According to r2SCAN+rVV10, monolayer WS2 on VS2 has a unrelaxed work of separation of 0.317 J/m², a spacing of 3.30 Å, a work function of the contact of 5.63 eV and a change of vacuum level on adding the sheet of -0.197 eV.

At the r2SCAN level, AlTi₄N₃ MAX phase (absolute temperature 600 K) shows a cubic forces at classical thermal displacements percent of harmonic of 18, a four phonon percent of heat carrying phonons scattering of 10 and a tunnelling percent of conductivity of 3.

At the r2SCAN level, Na2PtSe2 (space group Cmc21) shows an electrons per atom (filled shells, Pt 5d) of 8.8, a band centre from the valence band top (filled shells, Pt 5d) of -2.67 eV, an electrons per atom (filled shells, Se 4p) of 4.8 and a band centre from the valence band top (filled shells, Se 4p) of -2.85 eV.

According to MACE-MPA-0 (machine-learned potential), the point defect Bi_Ge in Ni₂Ge (space group P6₃/mmc) (site fraction 1/12) has a substitution energy of 1.99 eV.

According to r2SCAN+rVV10, inverse perovskite Ba₃SiO has a bulk modulus of 43 GPa.

At the r2SCAN+SOC level, hole carriers in SrTiTeO₆ (space group P312) (remark: The holes are so heavy that they may hop rather than move in bands, which the calculation assumes) shows a highest power factor over relaxation time (300 K) of 14 ×10¹⁰ W/(m K² s), a highest power factor over relaxation time (600 K) of 15 ×10¹⁰ W/(m K² s) and a highest power factor over relaxation time (900 K) of 16 ×10¹⁰ W/(m K² s).

According to r2SCAN, Hf₃C₂N (space group Immm) has a unscreened plasma energy of free electrons of 5.86 eV, a least unscreened plasma energy over polarisations of 5.60 eV, a lowest plasmon of 22.13 eV, a sunlight absorbed by an opaque piece of 49 %, a daylight through a 10 nm film of 58 % and a width of hyperbolic range of 0.00 eV.

According to r2SCAN with HSE06 band edges, As on P's site in Zn2Ge2AsP3 (space group C2) (site 4c at 0.25 0.26 0.74, in the growth that favours it most) has a formation energy with Fermi level at valence band top (charge 0) of 0.04 eV.

According to r2SCAN, hcp Os has a resistivity times mean free path along worst axis of 6.49 ×10⁻¹⁶ Ω m².

At the HSE06 level, Tl3CePu2S6 (space group C2/m) shows a calculated least direct gap of 2.33 eV.

At the r2SCAN level, YScP (space group I4/mmm) shows a field gradient Vzz (Y) of -3.73 ×10²¹ V/m², a field gradient's asymmetry (Y) of 0.00, a field gradient Vzz (Sc) of 1.88 ×10²¹ V/m², a field gradient's asymmetry (Sc) of 0.77, a quadrupole coupling size (Sc) of 10.0 MHz and a highest NQR line (Sc) of 2.01 MHz.

At the r2SCAN level, SrFe2Al3 (space group Cmcm) shows an electrons per atom (filled shells, Fe 3d) of 6.8, a band centre from the Fermi level (filled shells, Fe 3d) of -2.54 eV, an electrons per atom (filled shells, Al 3p) of 2.6 and a band centre from the Fermi level (filled shells, Al 3p) of -2.86 eV.